Hf8W2Mo3Re10Zn [No. 12] by GGA-PBEsol -> net magnetic moment 0.00 μB/formula unit
CsTaS4 [No. 9] by HSE06 -> total spin moment 0.00 μB per formula unit
K3LaF6 [No. 164] by r²SCAN -> magnetic moment 0.00 μB/formula unit
CoNiC2O6 [No. 148] by GGA-PBEsol (remark: another spin order may be lower) -> total spin moment per formula unit 1.0 μB
BaSbTe3 [No. 19] by HSEsol -> total magnetic moment 0.00 μB/formula unit
MgAg2CrF7 [No. 74] by r²SCAN (remark: other calculations of this phase find no net moment) -> total spin moment per formula unit 3.00 μB
Heusler YCu2In [Fm-3m] by r²SCAN -> magnetic moment 0.00 μB/formula unit
Cu2CdSnO4 [No. 164] by RPBE+D3 -> total magnetic moment 0.02 μB per formula unit
LiTi3O6 [Cm] by r²SCAN -> magnetic moment 1.0 μB per formula unit
Nb10Co2Pt3 [No. 58] by r²SCAN -> magnetic moment 0.00 μB per formula unit
ZnInAsS [No. 160] by r2SCAN+rVV10 -> total magnetic moment 0.00 μB per formula unit
pyrite-type silicon diarsenide [No. 205] by r²SCAN -> magnetic moment 0.00 μB/formula unit
Ti2FePtCo2Al2 [No. 115] by PBEsol+SOC (remark: another spin order may be lower) -> magnetic moment per formula unit 0.92 μB
Ca2TaN3 [No. 36] by r²SCAN -> total magnetic moment 0.00 μB/formula unit
Ruddlesden-Popper BaLa2Fe2O7 by r2SCAN+U -> net magnetic moment 0.00 μB/formula unit
ScGeBO5 [No. 2] by r²SCAN -> total magnetic moment 0.00 μB/formula unit
TaFeNi2 [No. 123] by GGA-PBEsol -> magnetic moment 0.80 μB per formula unit
Ba3SeCl4 [No. 140] by GGA-PBE -> total magnetic moment per formula unit 0.00 μB
Mn2Rh3Sb [P-3m1] by r²SCAN -> magnetic moment per formula unit 10.00 μB
fresnoite-type Ba2VSi2O8 by r2SCAN+U (remark: the magnetic order is undecided) -> total spin moment 0.00 μB per formula unit
Mo4SeS7 [P63mc] by r²SCAN -> total spin moment per formula unit 0.00 μB
VIr4Fe3 [No. 139] by BLYP (remark: not the ground state) -> magnetic moment 6.84 μB/formula unit
Co2Cu3Al5 [No. 123] by r²SCAN (remark: another spin order may be lower) -> total magnetic moment 1.06 μB per formula unit
Ba3Ir4Ge4 [No. 217] by r2SCAN+rVV10 -> total spin moment 0.00 μB per formula unit